DFT results

Task: estimate the r²SCAN result for Ag₂CdSnTe₄ [I4̄2m, No. 121] (uniaxially strained by -2% along [001]).
Answer: average volume per atom 33.8 Å3/atom